First-principles data

- monoclinic Mn2YH (C2/m, monoclinic): r2SCAN bulk modulus 56 GPa